{"compound": "Rb2Ga4O7 (rubidium gallium oxide)", "space_group": "P-31m", "method": "HSE06", "calculated bandgap [eV]": 4.74}
{"compound": "Y(OH)2Br", "space_group": "P2_1/m", "method": "HSE06", "calculated bandgap [eV]": 5.17}
{"compound": "intermetallic Mo3Cu", "space_group": "Immm", "system": "on the lattice of Mo3Ag", "method": "HSE06", "calculated bandgap [eV]": 0.00}
{"compound": "Cs2ZnGe3Te8", "space_group": "P2_12_12_1", "measured": "band gap 1.07 eV (orthorhombic)", "method": "r2SCANh", "calculated bandgap [eV]": 1.31}
{"compound": "Tl2HBr3", "space_group": "C2/c", "method": "r2SCAN+rVV10", "calculated bandgap [eV]": 2.95}
{"compound": "PbBi2NpO8 (lead bismuth neptunium oxide)", "space_group": "Cmmm", "method": "HSE06", "calculated bandgap [eV]": 0.00}
{"compound": "CsNiVBr6 (cesium nickel vanadium bromide)", "space_group": "C2", "method": "HSE06", "calculated bandgap [eV]": 2.56}
{"compound": "Ba8SrMg4H (barium strontium magnesium hydride)", "space_group": "I4/m", "method": "r²SCAN", "calculated bandgap [eV]": 0.00}